DFT results

We ran GFN1-xTB (tight binding) on InGaP2 in Cmmm and found that its unit cell volume is 1219 Å³ and its number of formula units Z is 12.
We ran r²SCAN on Ti5AlSn3 in P63/mcm, no. 193 and found that its volume of the unit cell (18 atoms) is 326.9 Å³.
We ran r²SCAN on PbAs2O6 in P-31m, no. 162 and found that its unit cell volume (9 atoms) is 114.5 Å³.
We ran r²SCAN on B2 RhBe and found that its unit cell volume (Z = 1) is 21.18 Å³ and its volume per atom is 10.59 Å³.
We ran SCAN on CsO3Cl in R3m, no. 160 and found that its unit cell volume (hexagonal axes, 15 atoms) is 285.6 Å³ and its volume per atom is 19.04 Å³.
We ran r2SCAN+rVV10 on RhTi3Te5 in R3m, no. 160 and found that its unit-cell volume (hexagonal axes, 27 atoms) is 643.1 Å³.
We ran r²SCAN on NiFe2VO6 in C2, no. 5 and found that its conventional cell volume is 393.2 Å³, its number of atoms in the cell is 40 and its volume per atom is 9.830 Å³.
When NdRu2Rh2B4 in P-4, no. 81 is calculated with r2SCAN+rVV10, the unit cell volume (Z = 2) is 224.3 Å³.
When Ta2NbIn in P4/mmm, no. 123 is calculated with vdW-DF-cx, the unit cell volume (4 atoms) is 74.08 Å³ and the volume per atom is 18.52 Å³.
We ran r²SCAN on Hg10Zn6MoO15(BO3) in P1, no. 1 and found that its unit cell volume (Z = 1) is 590.4 Å³.
When TiPd2Zn in I4/mmm, no. 139 is calculated with revTPSS, the volume of the unit cell (8 atoms) is 114.0 Å³ and the volume per atom is 14.25 Å³.
When NbW2 in Fmmm, no. 69 is calculated with rev-vdW-DF2, the cell volume V (12 atoms) is 198.0 Å³ and the volume per atom is 16.50 Å³.